Computed values

Cd[B(OH)4]2·2H2O (space group P2/c) | r2SCAN+rVV10 | E above hull: 0.0 meV/atom | E_coh: 4.24 eV atom⁻¹ | D_calc: 2.67 g/cm3